DFT results

- Zn3Hg5S8 (No. 6): PET-OMAD-S (machine-learned potential) unit cell volume 364.8 Å³, number of formula units Z 1
- ferrite (iron): r²SCAN unit cell volume (2 atoms) 23.54 Å³, volume per atom 11.77 Å³
- BaSrBiBr (R-3m): r²SCAN+D4 unit cell volume (hexagonal axes) 1008 Å³, number of formula units Z 6
- C8H14O6 (No. 4): r²SCAN+rVV10 unit cell volume 469.3 Å³, number of formula units Z 2, volume per atom 8.380 Å³
- Cu3AgCd2Sn2Se8 (No. 5): PBEsol unit cell volume 794.6 Å³, number of atoms in the cell 32
- NaPSe2 (No. 166): LDA unit cell volume (hexagonal axes, 12 atoms) 246.4 Å³
- SrCaAs4O8 (No. 8): r²SCAN+D3(BJ) unit cell volume 448.5 Å³, number of formula units Z 2
- Ba3ZnCdSb4 (Cm): HSE12 unit cell volume (18 atoms) 619.4 Å³, volume per atom 34.41 Å³